r²SCAN+rVV10 and r²SCAN predicts that W3MoSe4S4 (space group P3m1) has a Fröhlich electron-phonon coupling parameter for holes of 0.016, an E_b (hole polaron) of 0.58 meV and an effective mass of the hole polaron of 0.76 m_0.
r²SCAN+rVV10 predicts that Nb3B2(100) on a TaP(101) substrate has an ideal work of separation (W_sep) of 4.91 J m⁻², a shortest film–substrate distance of 2.34 Å and a contact potential difference of -0.782 eV.
r²SCAN+rVV10 predicts that La4PtTeSe2 (space group P2/m) has a PDOS(E_F) of lanthanum 5d orbitals per eV per atom of La of 0.92, a PDOS(E_F) of lanthanum 4f orbitals per eV per atom of La of 0.11, a PDOS(E_F) of platinum 5d orbitals per eV per atom of Pt of 0.10, a PDOS(E_F) of tellurium 5s orbitals per eV per atom of Te of 0.003, a PDOS(E_F) of tellurium 5p orbitals per eV per atom of Te of 0.066 and a PDOS(E_F) of selenium 4p orbitals per eV per atom of Se of 0.074.
r²SCAN predicts that KAcO2 (space group R-3m) has a shear modulus of 33 GPa and an E of 84 GPa.
r²SCAN predicts that La2AmO5 (lanthanum americium oxide) (space group C2/c) has an electron mass parallel to the c-axis of 4.3 m_0.
r²SCAN with HSE06 band edges gives Cl on the O site (Cl_O) in CaMg3(CO3)4 (space group R32) (9e site (0.86, 0, 0.5)) a ZPL (h⁺ capture at q = 0) of 4.29 eV, a reorganization energy for hole capture by the q = 0 defect of 2.40 eV, a mean phonon energy ħω for hole capture at q = 0 of 84 meV, a lower limit on the Huang–Rhys factor for hole capture by a center of charge 0 of 28.4, a classical barrier for nonradiative hole capture in charge state 0 of 0.38 eV and a PL peak position for radiative hole capture by the 0 charge state of 1.90 eV.
r²SCAN predicts that the (111) surface plane of ThAs2 (thorium arsenide) (space group Pnma) has a surface energy of 1.03 J m⁻².
r²SCAN gives Sc4Pt5Zn intermetallic (space group P4/mmm) a volume per atom of 17.0 Å³/atom.
r²SCAN gives La2Al2Ge2C (space group C2/m) an absolute value of eQV_zz/h at the aluminum nucleus of 8.98 MHz, a position of the highest-frequency peak in the aluminum NQR spectrum of 2.53 MHz, a principal component of the electric field gradient at the germanium site of 3.53 ×10²¹ V/m², an EFG asymmetry (Ge) of 0.45, an absolute value of eQV_zz/h at the germanium nucleus of 16.7 MHz and a position of the highest-frequency peak in the germanium NQR spectrum of 2.74 MHz.
DD-r²SCANH predicts that Mg2Cd3S3Te2 (space group R3m) has a theoretical smallest direct gap of 1.556 eV.
r²SCAN+rVV10 gives GeAs3 (space group R-3m) an As 4p orbital occupancy per atom of 3.2 and a centroid of the occupied As 4p PDOS (E_F = 0) of -3.76 eV.
r²SCAN gives Zr2AgSi (zirconium silver silicide) (space group P4/mmm) an electronic density of states near the Fermi level (within about 0.2 eV) of 0.730 states/eV per atom, an average Fermi velocity of 3.889 10⁵ m/s, a Drude ħω_p (rms average over x, y and z) of 4.518 eV, an intraband plasma frequency ω_p (E ∥ ab) of 5.152 eV, an unscreened plasma frequency along c of 2.855 eV and a ρ × λ (directional average) of 11.72 10⁻¹⁶ Ω m².
r²SCAN gives Gd6Zn23 intermetallic (space group Fm-3m) a bulk modulus B_0 of 81 GPa.
HSE06 gives Ca2Zn3InGa4 intermetallic (space group C222) an electronic density of states near the Fermi level (within about 0.4 eV) of 0.260 states/eV per atom.
PBEsol+DMFT at 600 K with a fixed double counting, paramagnetic gives V5Ge (vanadium germanide) (space group Cmmm) a DMFT bandgap E_g in the PM phase of 0.0 eV, a m*/m_band (DMFT) of 1.29, a γ per formula unit (DMFT) of 16.6 mJ/(mol K²), a DMFT local moment μ_loc (instantaneous) of 1.895 Bohr magnetons and a long-lived local magnetic moment (DMFT) of 0.34 Bohr magnetons.
r²SCAN predicts that KLiO (potassium lithium oxide) (space group Cmce) has a B/G ratio of 2.68, a longitudinal sound velocity v_L of 5.02 km/s, a shear sound velocity of 2.51 km/s, a Debye sound velocity v_D of 2.81 km/s, a T_D of 343 K and a minimum lattice thermal conductivity of 0.94 W m-1 K-1.